ZrTa3C4 [Pm-3m, no. 221] | DFT (r2SCAN) | net magnetic moment: 0.00 μB per atom
VPtSSe3 [P3m1, no. 156] | DFT (LDA) | net magnetic moment: 0.20 μB per atom
Ta3CoAl2C [Fd-3m, no. 227] | DFT (r2SCAN) | net magnetic moment: 0.00 μB per atom
Zr5Mn4Rh [P4/mmm, no. 123] | DFT (r2SCAN) | net magnetic moment: 0.00 μB per atom
VTlF2, (11-20) thin film, ~10 Å thick, indexed on the ordered crystal's axes, outermost Tl replaced by Ga | DFT-PBEsol | net magnetic moment: 0.73 μB per atom
Cr2Mn4GeSiC2 [Amm2, no. 38] | DFT (r2SCAN) | net magnetic moment: 0.00 μB per atom
iron monoaluminide [Imma, no. 74] | DFT (r2SCAN) | net magnetic moment: 0.00 μB per atom
Th2OsS [Cmcm, no. 63] | DFT (r2SCAN) | net magnetic moment: 0.00 μB per atom
Ir2Cu2Ni [R-3m, no. 166] | DFT (r2SCAN) | net magnetic moment: 0.11 μB per atom
Fe7Pb [I4/mmm, no. 139] | DFT (r2SCAN) | net magnetic moment: 2.33 μB per atom
Mn2CoPo3 [P63/mcm, no. 193] | DFT (r2SCAN) | net magnetic moment: 0.00 μB per atom
TiNbVW [F-43m] | DFT (r2SCAN) | net magnetic moment: 0.63 μB per atom
KBi2CuS4 [Cmc21] | DFT (r2SCAN) | net magnetic moment: 0.00 μB per atom
CrMoO6 [P21/c, no. 14] | r2SCAN+rVV10 | net magnetic moment: 0.00 μB per atom
ZrNb3Fe8 [P3m1, no. 156] | DFT (r2SCAN) | net magnetic moment: 1.40 μB per atom
LaYbS3 [Pnma, no. 62] | DFT (r2SCAN) | net magnetic moment: 0.00 μB per atom
Ni9Al2Si [P4/mmm, no. 123] | DFT (r2SCAN) | net magnetic moment: 0.18 μB per atom
Sr2IrO4 [P4/mmm], -2% biaxial strain in the (100) plane | hybrid DFT (HSE06) | net magnetic moment: 0.00 μB per atom [experiment: unstrained Sr2IrO4 (I41/acd): saturation moment per atom = 0.0071 μB (polycrystal, 5 K, weak ferromagnet, value at 70 kOe, magnetometry)]
Mg2Ni [Cmcm, no. 63] | DFT (r2SCAN) (remark: the magnetic order is undecided) | net magnetic moment: 0.08 μB per atom
orthorhombic copper niobate | DFT (r2SCAN) | net magnetic moment: 0.00 μB per atom
HfTiFe4Al2 [P4/mmm, no. 123], superlattice with 1/1 periodicity | DFT (r2SCAN) | net magnetic moment: 0.24 μB per atom
Ti2TaRe2Au2 [I4/mmm, no. 139] | DFT (r2SCAN) | net magnetic moment: 0.00 μB per atom
K2RhTe3O12 [R-3m, no. 166] | DFT (r2SCAN) | net magnetic moment: 0.00 μB per atom
CuCrVS4 [Imma, no. 74] | DFT (r2SCAN) | net magnetic moment: 0.58 μB per atom